crystal, method, remark, vibrational entropy at 300 K [k_B per atom], zero-point energy [meV/atom]
a-(Al0.57Bi0.43)2O3, r²SCAN+rVV10, a learned potential made the glass, 2.47, 72.6
a-Si-La-Te-O (cation ratio Si:La:Te = 36:14:50), r²SCAN+rVV10, a learned potential made the glass, 2.51, 75.7
"amorphous Fe-B-Cr alloy (15 at.% B and 15 at.% Cr, balance Fe)", r²SCAN, a learned potential made the glass, 3.16, 44.9
a-Ta-W-Ge-Ti-O (cation ratio Ta:W:Ge:Ti = 48:26:17:9), r²SCAN+rVV10, a learned potential made the glass; the cells have voids, 2.44, 74.3
amorphous In39Sn39Zn22 oxide, r²SCAN+rVV10, a learned potential made the glass, 2.56, 63.5
"an amorphous solid of 50.0% Na2O, 50.0% B2O3 by moles", r²SCAN+rVV10, a learned potential made the glass, 2.27, 96.5
"a-As-Te-Se (30 at.% Te and 21 at.% Se, balance As)", r²SCAN+rVV10, a learned potential made the glass, 5.29, 23.7
"amorphous Fe-Co-Ta alloy (15 at.% Co and 12 at.% Ta, balance Fe)", r²SCAN, a learned potential made the glass; some cells are partly ordered, 3.69, 35.2